{"compound": "rhombohedral AuPtNi₃Sc", "space_group": "#160", "method": "GGA-PBEsol", "transverse speed of sound in a polycrystal [km/s]": 2.625, "elastic Debye temperature [K]": 365.0}
{"compound": "orthorhombic Ir₂NbYSb₂", "space_group": "#31", "method": "r2SCAN meta-GGA", "elastic constant (C44) [GPa]": 63.9, "elastic constant (C55) [GPa]": 69.3, "elastic constant (C66) [GPa]": 65.1}
{"compound": "Ba2AgAu", "space_group": "P21/m", "method": "r2SCAN meta-GGA", "energy of formation [eV/atom]": -0.53}
{"compound": "orthorhombic MgBaTe₂", "space_group": "#62", "method": "r2SCAN+rVV10", "bulk modulus [GPa]": 34}
{"compound": "monoclinic VU₂Na₃S₆", "space_group": "#12", "method": "r2SCAN meta-GGA", "electron mass (along a) [m_e]": 11, "electron mass (along b) [m_e]": 29}
{"compound": "VW8Mo4", "space_group": "R-3m", "method": "r2SCAN meta-GGA", "unscreened plasma energy of free electrons [eV]": 6.37, "least unscreened plasma energy over polarisations [eV]": 6.12, "lowest plasmon [eV]": 15.75, "sunlight absorbed by an opaque piece [%]": 37, "daylight through a 10 nm film [%]": 18, "width of hyperbolic range [eV]": 0.00}
{"compound": "monoclinic WCrV₄", "space_group": "#10", "method": "DFT-LDA", "volume [Å³/atom]": 12.8}
{"compound": "Sr2HfSnO6", "space_group": "P21/c", "method": "r2SCAN meta-GGA", "mean electron mass [m_e]": 0.41}
{"compound": "Ta(110) on top of BaNiO₃(112̄0)", "method": "r2SCAN+rVV10", "remark": "this method failed a lab check: work of separation", "work of separation [J/m²]": 5.15}
{"compound": "Ca4LaY3Zn4", "space_group": "Cm", "method": "r2SCAN+SOC", "energy of formation [eV/atom]": -0.18}
{"compound": "tetragonal ordered Sn₀.₂₅Ge₀.₂₅Si₀.₅", "space_group": "#122", "method": "r2SCAN meta-GGA", "bulk modulus [GPa]": 73}
{"compound": "tetragonal Fe₂ZrSc", "space_group": "#123", "method": "r2SCAN meta-GGA", "colour CIELAB (L*)": 75, "colour CIELAB (a*)": -1, "colour CIELAB (b*)": 0.00, "colour CIELAB (C*)": 1}
{"compound": "orthorhombic Ga₂ZnSr₃", "space_group": "#65", "method": "r2SCAN meta-GGA", "states at the Fermi level [per eV per atom]": 0.59}
{"compound": "ScSiGeTaO8", "space_group": "I-4m2", "system": "+1.6% biaxial strain in the (001) plane", "method": "r2SCAN+rVV10", "calculated band gap [eV]": 4.18}
{"compound": "chalcopyrite copper aluminum selenide", "method": "GGA-PBEsol", "bulk modulus [GPa]": 73, "lab value": "bulk modulus 84 GPa (chalcopyrite)"}
{"compound": "monoclinic CH₃NH₃AsO₂·H₂O", "space_group": "#4", "method": "r2SCAN and r2SCAN+rVV10", "largest Pockels coefficient [pm/V]": 0.85, "largest n3r [pm/V]": 3.91, "largest n3r over the permittivity along the field [pm/V]": 0.65}
{"compound": "tetragonal SnS₂ (stannic sulfide)", "space_group": "#122", "method": "HSE06 hybrid DFT", "energy of formation [eV/atom]": -0.36, "lab value": "SnS2 (P-3m1): formation enthalpy -167 kJ/mol (298 K)"}
{"compound": "CuAu-type In₀.₅Ga₀.₅As", "method": "DD-r2SCANH with spin-orbit coupling", "calculated band gap [eV]": 0.60, "lab value": "In0.5Ga0.5As (alloy): band gap 0.8 eV (polycrystal, 100 K, direct, n = 5e16 to 2.5e18 cm-3, photoconductivity)"}
{"compound": "monoclinic Mn₃O₄F₂", "space_group": "#14", "method": "HSE06 hybrid DFT", "sizes of the largest moments within atomic spheres (Mn) [μB]": 3.37}
{"compound": "o-silicon monophosphide", "system": "germanium replacing phosphorus (Ge_P), site 4a: 0 0.0 0.64", "method": "r2SCAN+rVV10 with HSE06 band edges", "emission width at 300 K (electron capture at charge 0) [eV]": 0.30}
{"compound": "Rh2TaAl", "space_group": "P4/mmm", "method": "r2SCAN meta-GGA", "calculated band gap [eV]": 0.00}
{"compound": "monoclinic LaSiP₃", "space_group": "#14", "system": "300 K", "method": "r2SCAN meta-GGA", "cubic forces at classical thermal displacements percent of harmonic": 17, "four phonon percent of heat carrying phonons scattering": 5, "tunnelling percent of conductivity": 3}
{"compound": "monoclinic Ga₄LiNa₃Se₆", "space_group": "#12", "method": "r2SCAN+rVV10", "shear modulus [GPa]": 22, "Young's modulus [GPa]": 55}
{"compound": "tetragonal Ir₆NbHf", "space_group": "#123", "method": "r2SCAN meta-GGA", "wavelength (dip in reflectance) [nm]": 740, "reflectance (dip in reflectance) [%]": 49}
{"compound": "monoclinic Sn₈In₂Ba", "space_group": "#12", "method": "r2SCAN meta-GGA", "resistivity times mean free path along worst axis [×10⁻¹⁶ Ω m²]": 38.0}
{"compound": "triclinic CuPI₅", "space_group": "#2", "method": "r2SCAN+rVV10", "energy of formation [eV/atom]": -0.06}
{"compound": "triclinic CrRb₆F₁₂", "space_group": "#2", "method": "r2SCAN meta-GGA", "field gradient Vzz (Cr) [×10²¹ V/m²]": -11.5, "field gradient's asymmetry (Cr)": 0.10, "quadrupole coupling size (Cr) [MHz]": 41.8, "highest NQR line (Cr) [MHz]": 20.9}
{"compound": "monoclinic Cd₂Ag₃AsO₆", "space_group": "#12", "system": "under +1.2% shear between [010] and [100]", "method": "GGA-PBEsol", "density of states within about 0.4 eV of the Fermi level [states/eV per atom]": 0.152, "energy relative to the unstrained cell [meV/atom]": 0.220, "shear stress [GPa]": 0.427}
{"compound": "hexagonal La₂RbCsO₄", "space_group": "#187", "system": "[11̄00] axis strained uniaxially by -3%", "method": "DFT-LDA", "energy relative to the unstrained cell [meV/atom]": 7.281, "uniaxial stress, positive in tension [GPa]": -3.917}
{"compound": "orthorhombic LiRb₂AsO₄", "space_group": "#36", "method": "r2SCAN meta-GGA", "bulk modulus [GPa]": 39}
{"compound": "non-crystalline silicon-nitrogen (42.9 at.% Si and 57.1 at.% N)", "system": "fluorine at an interstitial site (Fᵢ)", "method": "HSE06 hybrid DFT", "remark": "this method missed its lab check in oxides; a learned potential made the glass; only 2 of 6 sites gave a value", "standard deviation over sites of the vertical level above valence band (charge 0 to -1) [eV]": 0.08}
{"compound": "CsLuO2", "space_group": "P63/mmc", "method": "r2SCAN meta-GGA", "energy of formation [eV/atom]": -2.87}